## TiCl2 (Fm-3m, no. 225)
PW91 results
computed VBM–CBM gap: 1.0 eV

## Mn2Co5Sb (I41/amd), transition: Curie
PBE force theorem, mean field results
mean-field T_C from force-theorem exchange parameters: 1401 K